Formula & Space group & System & Functional & Remark & Result \\
\hline
TlGeVBr$_{6}$ & P312, No. 149 & - & r2SCAN+U+rVV10 & - & Curie–Weiss temperature 31 K \\
Cs2SeI2Br4 & I4/mmm & - & r2SCAN+rVV10 & - & electron DOS mass m$_{de}$ 3.6 m_e; effective density of states in the conduction band at 300 K 1.7e+20 per cm³; energy of the next conduction band above the lowest one 1.26 eV; hole mass 0.11 m_e; m*$_{DOS}$,h 2.3 m_e; valence band effective density of states N$_{v}$ at 300 K 8.6e+19 per cm³ \\
Hf$_{2}$TaSe$_{6}$ & R$\bar{3}$, No. 148 & two-dimensional structure, 1 monolayer & r2SCAN+D3(BJ) & doubtful & density of states N(E) averaged over approximately E$_{F}$ ± 0.2 eV 0.428 states/eV per atom \\
CrRh$_{6}$Zn$_{5}$ & Cmmm, No. 65 & - & r2SCAN & - & V$_{zz}$(Cr) 0.23 ×10²¹ V/m²; EFG asymmetry parameter η at the Cr site 0.16; absolute value of the nuclear quadrupole coupling constant of chromium 0.835 MHz; highest Cr NQR frequency 0.419 MHz \\